Simulation summary

- ZnAs2 (P21/c): revPBE+D3 ΔH_f 0.0 eV/atom; vs observed: formation enthalpy -7.6 kcal/mol (298 K)
- BiTiCa2Se6 (R-3): r2SCAN ΔH_f -1.2 eV/atom